Computed values

| compound | method | remark | result |
|---|---|---|---|
| vertical PbO/SnSe2 heterostructure of monolayers | r²SCAN+rVV10 with HSE06 band edges | unreliable, as it has next to no gap; this method failed a lab check: barrier for holes | valence band offset ΔE_v (positive if lower in PbO) -0.674 eV |
| phosphorene on CdPSe3 | r²SCAN+rVV10 with HSE06 band edges | this method failed a lab check: barrier for holes | valence band offset ΔE_v (positive if lower in phosphorene) -0.828 eV |
| vertical MoTe2/MoS2 heterostructure of monolayers | r²SCAN+rVV10 with HSE06 band edges | this method failed a lab check: barrier for holes | valence band offset ΔE_v (positive if lower in MoTe2) -1.09 eV |
| vertical MoSTe/WSTe heterostructure of monolayers | r²SCAN+rVV10 with HSE06 band edges | this method failed a lab check: barrier for holes | valence band offset ΔE_v (positive if lower in MoSTe) 0.132 eV |
| vertical SnS/BiI3 heterostructure of monolayers | r²SCAN+rVV10 with HSE06 band edges | this method failed a lab check: barrier for holes | valence band offset ΔE_v (positive if lower in SnS) -1.671 eV |
| PtTe2 on PdSe2 | r²SCAN+rVV10 with HSE06 band edges | this method failed a lab check: barrier for holes | valence band offset ΔE_v (positive if lower in PtTe2) -1.323 eV |
| WSe2 on WSeS | r²SCAN+rVV10 with HSE06 band edges | this method failed a lab check: barrier for holes | valence band offset ΔE_v (positive if lower in WSe2) -0.644 eV |